Simulation summary

According to DFT-r2SCAN, BaCu2 (P6/mmm) has a 450 nm reflectance of 51 %, a 550 nm reflectance of 47 %, a 633 nm reflectance of 53 % and a 650 nm reflectance of 54 %.